First-principles data

Q: What does rVV10 give for C₄H₈N₂O₄ (C2/m)?
A: The unit-cell volume is 334.2 Å³ and the number of formula units Z is 2.

Task: estimate the MS-B86bl result for MgIn₂Se₄ (P-42m).
Answer: unit-cell volume 209.3 Å³ and number of atoms in the cell 7